DFT results

With r2SCAN, we obtain for YbCrPoO6 [P-31c] a volume of 12.6 Å³/atom.
Calculations on Co4Pd3 [I4/mmm] with r2SCAN yield an energy of formation of 0.03 eV/atom.